Compound, Space group, Case, Functional, Lowest direct exciton binding energy [eV], Excitation energy of the lowest-lying bright excitonic state [eV], Refractive index at 589 nm including excitonic effects, experiment
fcc Ar, Fm-3m, -, HSE06+BSE, 2.502, 7.684, 1.391, "exciton binding energy = 2.08 eV (solid, 20 K, n = 1 exciton, including central cell correction, vacuum ultraviolet reflectance), refractive index = 1.29 (solid, at 488 nm, 60 K)"
Cs2KYBr6, "Fm-3m, no. 225", +2.4% isotropic strain within the (001) plane, evGW0+BSE, 1.504, 5.672, 1.722, -